Formula & Symmetry & Functional & Result \\
\hline
tetragonal CaGaAlSe4 (calcium gallium aluminum selenide) & P4/nbm, No. 125 & r²SCAN+rVV10 & average Ca Bader charge 1.56 e; average Ga Bader charge 1.04 e; average Al Bader charge 2.23 e; average Se Bader charge -1.21 e \\
orthorhombic Sr2ZnHfS5 (strontium zinc hafnium sulfide) & Cmc21, No. 36 & r²SCAN & incompressibility 52 GPa \\